{"compound": "HfZrBr8", "space_group": "P2", "method": "PET-OMAD-S+D3(BJ) (machine-learned potential)", "conventional cell volume [Å³]": 294.1, "number of formula units Z": 1}
{"compound": "Ge2TeS", "space_group": "No. 123", "method": "TPSS", "cell volume V [Å³]": 95.16, "number of atoms in the cell": 4}
{"compound": "CuHg2GaSe4", "space_group": "No. 42", "method": "GGA-PBEsol", "volume of the unit cell (32 atoms) [Å³]": 805.4, "volume per atom [Å³]": 25.17}
{"compound": "Ga5AlNP5", "space_group": "No. 8", "method": "r2SCAN0", "unit cell volume (24 atoms) [Å³]": 442.8}
{"compound": "CdSnSSe", "space_group": "R3m", "method": "LDA", "unit-cell volume (hexagonal axes) [Å³]": 271.2, "number of formula units Z": 3}
{"compound": "Ba2Mg2AsPO", "space_group": "No. 63", "method": "HSE", "conventional cell volume [Å³]": 642.7, "number of atoms in the cell": 28, "volume per atom [Å³]": 22.96}
{"compound": "Cd2Zn3Se3Te2", "space_group": "No. 160", "method": "MACE-MPA-0+D3(BJ) (machine-learned potential)", "conventional cell volume (hexagonal axes, 30 atoms) [Å³]": 823.5}
{"compound": "K2NiVF7", "space_group": "No. 74", "method": "PBE+U", "unit-cell volume (Z = 4) [Å³]": 662.2}
{"compound": "Au2Al", "space_group": "No. 141", "method": "PET-OMAD-S (machine-learned potential)", "volume of the conventional unit cell (12 atoms) [Å³]": 202.2}
{"compound": "TaWB2", "space_group": "Pm", "method": "r²SCAN", "volume of the unit cell (4 atoms) [Å³]": 43.14}
{"compound": "ScAl3N4", "space_group": "No. 25", "method": "PET-MAD-S 1.6 (machine-learned potential)", "volume of the conventional unit cell [Å³]": 90.99, "number of formula units Z": 1}
{"compound": "L10 VIr", "space_group": "P4/mmm", "method": "r²SCAN", "unit-cell volume [Å³]": 27.30, "number of atoms in the cell": 2}
{"compound": "Ta2TiMoS8", "space_group": "No. 25", "method": "r2SCAN+D3(BJ)", "volume of the unit cell [Å³]": 228.5, "number of formula units Z": 1}
{"compound": "La3Ag2NiGa2Sn", "space_group": "No. 44", "method": "MACE-MPA-0 (machine-learned potential)", "cell volume V (36 atoms) [Å³]": 847.1}
{"compound": "LiGe", "space_group": "No. 88", "method": "PET-OMAD-S (machine-learned potential)", "unit cell volume [Å³]": 533.7, "number of atoms in the cell": 32}
{"compound": "CaYAsS", "space_group": "P4/mmm", "method": "SevenNet-l3i5 (machine-learned potential)", "conventional cell volume (4 atoms) [Å³]": 96.30}
{"compound": "SiTe", "space_group": "No. 36", "method": "r2SCAN+rVV10", "unit cell volume [Å³]": 229.4, "number of atoms in the cell": 8}
{"compound": "Li2SiSe3", "space_group": "No. 36", "method": "r²SCAN", "conventional cell volume [Å³]": 553.2, "number of atoms in the cell": 24}
{"compound": "FeB-type YPt", "method": "PET-OMATPES (a learned potential that was trained on r2SCAN), at its own relaxed structure and not DFT's", "unit-cell volume (Z = 4) [Å³]": 176.6}
{"compound": "SiSn", "space_group": "No. 216", "method": "GGA-PBEsol", "cell volume V (8 atoms) [Å³]": 215.7, "volume per atom [Å³]": 26.96}
{"compound": "Sr2IrIn2", "space_group": "No. 12", "method": "r²SCAN", "volume of the unit cell [Å³]": 578.4, "number of formula units Z": 4, "volume per atom [Å³]": 28.92}
{"compound": "V5B2S", "space_group": "No. 140", "method": "r²SCAN", "cell volume V (Z = 4) [Å³]": 338.9}
{"compound": "PbSnP2", "space_group": "No. 160", "method": "GGA-PBE", "unit cell volume (hexagonal axes) [Å³]": 395.3, "number of formula units Z": 3}
{"compound": "BaSr2Ge3O9", "space_group": "No. 123", "method": "MACE-MPA-0 (machine-learned potential)", "unit cell volume (15 atoms) [Å³]": 177.4}